Q: What does r²SCAN give for SiNH (Pmn21)?
A: The density is 2.08 g/cm3, the energy relative to competing phases is 23 meV/atom and the E$_{coh}$ is 4.66 eV atom⁻¹.